formula & space group & method & remark & result \\
\hline
TaRb3Te5 & P63/m, #176 & DFT (r2SCAN) & - & total spin moment per formula unit 0.00 μB \\
K2MnC2O8 & P-1, #2 & r²SCAN+U & - & magnetic moment 0.00 μB/formula unit \\
Hf2CoNaF11 & C2/m, #12 & DFT (r2SCAN) & another spin order may be lower & net moment 3.0 μB/formula unit \\
AgCs3 & Cmcm, #63 & DFT (r2SCAN) & the magnetic order is undecided & total magnetic moment 0.21 μB per formula unit \\
TiCaN2 & P4/nmm, #129 & DFT (r2SCAN) & - & total magnetic moment 0.00 μB/formula unit \\
ScZnO2 & P2/m, #10 & DFT (r2SCAN) & - & magnetic moment 0.00 μB/formula unit \\
CuFeI4 & I-4 & DFT (r2SCAN) & not the ground state & magnetic moment 5.00 μB/formula unit \\
Mo2CrTi3N6 & P-6, #174 & LAK & another spin order may be lower & total spin moment 1.01 μB per formula unit \\
AlMoMnW & F-43m, #216 & AM05+SOC & another spin order may be lower & total spin moment per formula unit 1.94 μB \\
GaCo4GeAs2 & Pm, #6 & r²SCAN+rVV10 & - & magnetic moment 0.00 μB/formula unit \\
Ti5GeTe2 & I4/mcm, #140 & DFT (r2SCAN) & - & total spin moment 0.95 μB per formula unit \\
Cu2Bi2Se5 & R-3m, #166 & HSE06+D3 & - & magnetic moment 0.00 μB per formula unit \\
IrThSi3 & I4mm, #107 & DFT (r2SCAN) & - & magnetic moment 0.00 μB/formula unit \\
Nb2Ta2C3S2 & P-3m1, #164 & r²SCAN+rVV10 & - & total magnetization 0.00 μB per formula unit \\
Ge2Bi5 & P-3m1, #164 & r²SCAN+rVV10 & - & magnetic moment per formula unit 0.00 μB \\
Be2PtRu & Fm-3m, #225 & r²SCAN+rVV10 & - & net magnetic moment 0.00 μB per formula unit \\
Cu3YBa2O6F & Pmmm, #47 & r²SCAN+U & - & magnetic moment per formula unit 0.00 μB \\
Cr2Cu2SbS6 & C2/m & DFT (LDA) & another spin order may be lower & net moment per formula unit 5.00 μB \\
Co2Li2TeO6 & C2/m, #12 & DFT (r2SCAN) & another spin order may be lower & total magnetization 6.00 μB per formula unit \\
AgCuUSr2S5 & Cm, #8 & DFT (r2SCAN) & another spin order may be lower & magnetic moment 2.0 μB per formula unit \\
orthorhombic SiP2 & Pbam, #55 & DFT (r2SCAN) & - & magnetic moment per formula unit 0.00 μB \\
TlSe & Pm-3m & DFT (r2SCAN) & - & net magnetic moment 0.00 μB per formula unit \\
Co7Hf & P-6m2, #187 & DFT-PBEsol & another spin order may be lower & net moment per formula unit 8.55 μB \\
Mo3Si4 & I4/mmm, #139 & DFT (r2SCAN) & - & net moment per formula unit 0.00 μB \\
TaCo5 & Cmmm & WC & - & magnetic moment per formula unit 4.96 μB \\
Fe6Ge2B & P-62m, #189 & DFT (r2SCAN) & - & net moment per formula unit 13.71 μB \\
Ga3Co2Ir & P4/mmm, #123 & DFT-PBE & other calculations of this phase find no net moment & magnetic moment per formula unit 0.61 μB \\
Sn16Zn15TcAs24N8 & P1, #1 & DFT (r2SCAN) & the magnetic order is undecided & magnetic moment 0.52 μB/formula unit \\
Zn3IrSr4 & Pmm2, #25 & DFT-PBEsol & - & magnetic moment 0.00 μB/formula unit \\
W4TbNa5O16 & I41/a, #88 & r²SCAN+rVV10 & 4f moments left out & magnetic moment 0.00 μB/formula unit \\
NbTiO4 & I-4m2, #119 & SCAN & - & total magnetic moment per formula unit 0.71 μB \\
W2Na3O7 & P42/mnm, #136 & r²SCAN+rVV10 & - & magnetic moment 0.00 μB/formula unit \\